Formula, Symmetry, Theory, Result
ZrHf2S2Se4, C2, r2SCAN+rVV10, unit-cell volume (18 atoms) 441.8 Å³; volume per atom 24.54 Å³
Zr3C2N, I4/mmm, r2SCAN+rVV10+SOC, cell volume (Z = 2) 152.0 Å³